compound  space group  theory  result
copper gallium ditelluride (CuGaTe₂)  P-4m2  hybrid DFT (HSE06)  cell volume V 110.4 Å³; number of formula units Z 1
SrAgAsO4  Cmcm  optB88-vdW  cell volume V (Z = 4) 438.4 Å³; volume per atom 15.66 Å³